Calculated properties

Bi2Cu2HfO4S2 [No. 139]
functional: DFT-r2SCAN
unit cell volume: 318.1 Å³
number of formula units Z: 2
volume per atom: 14.46 Å³

wurtzite AlP [No. 186]
functional: DFT-PBE
cell volume (4 atoms): 83.44 Å³

MgHgZn2Te2Se2 [No. 1]
functional: DFT (LDA)
unit cell volume: 216.7 Å³
number of formula units Z: 1
volume per atom: 27.09 Å³

Os4Ni5 [No. 139]
functional: DFT-HSE06
cell volume V: 217.2 Å³
number of atoms in the cell: 18

Pb3SnSe4 [No. 123]
functional: DFT-PBE
volume of the conventional unit cell: 235.9 Å³
number of atoms in the cell: 8
volume per atom: 29.48 Å³

ordered Si0.5Ge0.5 [No. 194]
functional: RPBE
unit cell volume (4 atoms): 74.96 Å³

Hf4Mo [Fmmm]
functional: DFT-PBEsol
volume of the unit cell (20 atoms): 399.8 Å³

CsCl-type UBi
functional: r2SCAN+rVV10
unit cell volume (Z = 1): 56.02 Å³
volume per atom: 28.01 Å³

pyrite-type SiP2
functional: optB86b-vdW
volume of the unit cell (12 atoms): 188.8 Å³

V10NiPt [No. 2]
functional: MACE-MPA-0 (machine-learned potential)
volume of the unit cell (12 atoms): 160.3 Å³

ScMnNiRh [No. 47]
functional: HSE12s
unit cell volume: 61.14 Å³
number of formula units Z: 1

Sr4AuAg3 [No. 25]
functional: DFT-PBEsol
remark: doubtful: it relaxed to a cell whose proportions differ from the given one's by over 8%
volume of the conventional unit cell (Z = 1): 237.9 Å³

ScAl6BAs8 [No. 156]
functional: DFT-r2SCAN
volume of the unit cell (Z = 1): 358.9 Å³
volume per atom: 22.43 Å³

WCu5 [Amm2]
functional: DFT-r2SCAN
cell volume V: 148.8 Å³
number of atoms in the cell: 12

Zn2V3O8 [No. 96]
functional: DFT-HSE06
cell volume V (52 atoms): 577.7 Å³

YCd4O(BO3)3 [Cm]
functional: BLYP
unit cell volume (36 atoms): 459.0 Å³
volume per atom: 12.75 Å³

2H-MoSe2
functional: MS2
volume of the unit cell: 129.9 Å³
number of atoms in the cell: 6

W2SSe3 [P3m1]
functional: r2SCAN+D3(BJ)
volume of the conventional unit cell: 119.1 Å³
number of formula units Z: 1
volume per atom: 19.85 Å³

BeTe [P-3m1]
functional: rev-vdW-DF2
cell volume V (Z = 2): 93.71 Å³
volume per atom: 23.43 Å³

Ti2Co2IrPtAl2 [No. 115]
functional: DFT-r2SCAN
unit-cell volume: 109.7 Å³
number of atoms in the cell: 8

MgZnTe2 [No. 156]
functional: SevenNet-l3i5 (machine-learned potential)
cell volume: 128.6 Å³
number of formula units Z: 1

In4AlAs2Sb3 [No. 44]
functional: SOGGA
unit cell volume: 609.5 Å³
number of formula units Z: 2

CoNiSn2 [No. 58]
functional: PW91
cell volume V (8 atoms): 139.9 Å³

SnSi2O6 [No. 5]
functional: rigid-ion Morse (force field)
volume of the conventional unit cell: 266.8 Å³
number of formula units Z: 2